Calculated properties

We ran DFT-r2SCAN on YTi2Al4 in I4/mmm and found that its average volume per atom is 18.4 Å³/atom.

We ran DFT-r2SCAN on HfZn4 in Imma and found that its average volume per atom is 15.6 Å³/atom.